Calculated properties

formula & space group & theory & remark & result \\
\hline
YPt$_{2}$Ag$_{3}$ & Imm2 & MACE-MPA-0 (machine-learned potential) & - & volume of the conventional unit cell (Z = 2) 227.3 Å³; volume per atom 18.94 Å³ \\
Mg$_{3}$RhAg$_{2}$ & P4/mmm & r2SCAN & - & volume of the conventional unit cell 101.5 Å³; number of formula units Z 1; volume per atom 16.92 Å³ \\
Ta$_{2}$Mo & C2/m & r2SCAN & - & volume of the conventional unit cell (Z = 4) 205.6 Å³ \\
ordered ZnSe$_{0.5}$Te$_{0.5}$ & P3m1 & PBE & - & volume of the conventional unit cell (4 atoms) 106.0 Å³ \\
iron platinum & Pm$\bar{3}$m & PBE & not the ground state & volume of the conventional unit cell 28.54 Å³; number of formula units Z 1 \\
CaMgB2O5 & P21/c & r2SCAN & - & volume of the conventional unit cell 731.5 Å³; number of formula units Z 8 \\
PdCu$_{4}$Ni$_{2}$ & P$\bar{1}$ & r2SCAN & - & volume of the conventional unit cell 81.62 Å³; number of formula units Z 1 \\
CuZnInSe$_{3}$ & Cm & r2SCAN & - & volume of the conventional unit cell (12 atoms) 287.2 Å³ \\
zinc-blende SiGe & F-43m & GFN1-xTB (tight binding) & - & volume of the conventional unit cell (8 atoms) 185.2 Å³ \\
Sr$_{2}$LaTaO$_{6}$ & Pmm2 & WC & - & volume of the conventional unit cell (Z = 1) 169.4 Å³ \\
ordered KIn$_{0.5}$Ga$_{0.5}$Te$_{2}$ & C2 & PET-MAD-S 1.6 (machine-learned potential) & - & volume of the conventional unit cell 1843 Å³; number of atoms in the cell 48 \\
La2BeSiO6 & C2 & r2SCAN & - & volume of the conventional unit cell 257.8 Å³; number of atoms in the cell 20 \\
InVTe$_{4}$ & P$\bar{6}$m2 & PBE+D3(BJ) & doubtful & volume of the conventional unit cell (Z = 1) 157.6 Å³ \\
tetragonal MgCuO2 & #123 & PBEsol & - & volume of the conventional unit cell (4 atoms) 36.77 Å³ \\
Hf$_{3}$TaS$_{2}$Te$_{3}$Se$_{3}$ & Pm & LDA & - & volume of the conventional unit cell 286.9 Å³; number of formula units Z 1 \\
SrCaN & F$\bar{4}$3m & vdW-DF-cx & - & volume of the conventional unit cell 1211 Å³; number of formula units Z 16 \\
Cu$_{12}$Mo$_{3}$O$_{16}$(SO$_{4}$)$_{5}$ & Pm & r²SCAN+U & - & volume of the conventional unit cell 674.2 Å³; number of formula units Z 1; volume per atom 12.04 Å³ \\
LiLaIn$_{6}$ & P4/mmm & r2SCAN & doubtful: the k-mesh, or the interpolation on it, may be too coarse & volume of the conventional unit cell 200.2 Å³; number of atoms in the cell 8 \\
LiMnBiO & Pmma & MACE-MPA-0 (machine-learned potential) & - & volume of the conventional unit cell 149.1 Å³; number of formula units Z 2; volume per atom 18.64 Å³ \\
In4Pb3GeTe4 & Cm & rVV10 & - & volume of the conventional unit cell 910.4 Å³; number of atoms in the cell 24 \\
Lu$_{3}$HfPd$_{4}$ & Cm & PBEsol & - & volume of the conventional unit cell (16 atoms) 314.3 Å³; volume per atom 19.65 Å³ \\
RbGaSe$_{2}$ & C2/c & r2SCAN & - & volume of the conventional unit cell (Z = 16) 1939 Å³; volume per atom 30.29 Å³ \\
Ba$_{2}$TiS$_{3}$Se & Immm & r2SCAN & - & volume of the conventional unit cell (Z = 2) 373.1 Å³; volume per atom 26.65 Å³ \\
ZnPb & Pm$\bar{3}$m & PBE & - & volume of the conventional unit cell (2 atoms) 49.05 Å³ \\